DFT results

WAu₂S₄ (P4̄2m, tetragonal) / PBE+D3(BJ) / volume of the conventional unit cell (Z = 1) 168.1 Å³ / volume per atom 24.01 Å³
ScMgS₂I (I4̄m2, tetragonal) / BLYP / volume of the conventional unit cell (Z = 2) 283.8 Å³
Co2Mn3O8 (P4332) / r2SCAN+U / volume of the conventional unit cell 548.6 Å³ / number of formula units Z 4
InAlGaPdIr₂Ta₃ (Pm, monoclinic) / r²SCAN / volume of the conventional unit cell (Z = 1) 145.7 Å³ / volume per atom 16.18 Å³
AgInSeS (I212121) / r2SCAN+rVV10 / volume of the conventional unit cell 411.8 Å³ / number of formula units Z 4
CdNdKTe₃ (Cmcm, orthorhombic) / r²SCAN / volume of the conventional unit cell 873.8 Å³ / number of formula units Z 4 / volume per atom 36.41 Å³
Rb2(IO3)(NO3) (Cm) / r2SCAN+rVV10 / volume of the conventional unit cell (20 atoms) 340.0 Å³
Ga₂HgTe₄ (P4̄2c, tetragonal) / r²SCAN / volume of the conventional unit cell (Z = 2) 460.0 Å³ / volume per atom 32.86 Å³
CaAg2F6 (P-1) / r2SCAN+rVV10 / volume of the conventional unit cell 120.9 Å³ / number of formula units Z 1
orthorhombic AlGdO₃ / r²SCAN / volume of the conventional unit cell (20 atoms) 207.0 Å³ / volume per atom 10.35 Å³
CdZnSnSb2Se (P3m1) / r2SCAN+rVV10 / volume of the conventional unit cell 181.3 Å³ / number of atoms in the cell 6 / volume per atom 30.21 Å³
CaYB2S6 (R-3) / r²SCAN / volume of the conventional unit cell (hexagonal axes) 684.4 Å³ / number of atoms in the cell 30 / volume per atom 22.81 Å³
HgCd3S3Te (R3m) / PET-OMat-S (machine-learned potential) / volume of the conventional unit cell (hexagonal axes, 24 atoms) 687.1 Å³ / volume per atom 28.63 Å³
Hf4Mn2Fe3Co3 (P-1) / MACE-MPA-0 (machine-learned potential) / volume of the conventional unit cell (12 atoms) 168.4 Å³
VMoN2 (P3m1) / PBEsol / volume of the conventional unit cell (Z = 2) 73.09 Å³
RbCs₂I₃ (Immm, orthorhombic) / r²SCAN / volume of the conventional unit cell (Z = 2) 676.0 Å³